Calculated properties

According to r2SCAN, Zn2CdSSe2 [Cm] has a volume of the unit cell of 281.2 Å³, a number of atoms in the cell of 12 and a volume per atom of 23.44 Å³. According to MACE-MPA-0 (machine-learned potential), Co2Cu [P2/m] has a volume of the unit cell of 67.55 Å³ and a number of atoms in the cell of 6. At the r2SCAN level, BSO4F [P3] shows a volume of the unit cell of 89.81 Å³ and a number of formula units Z of 1. At the r2SCAN level, PtKCsCl3Br3 [R3m] shows a volume of the unit cell (hexagonal axes, Z = 3) of 837.7 Å³.